formula, space group, theory, unit-cell volume [Å³], number of formula units Z
Sr2Pd3ZnGe4, P-4m2, r2SCAN+SOC, 198.4, 1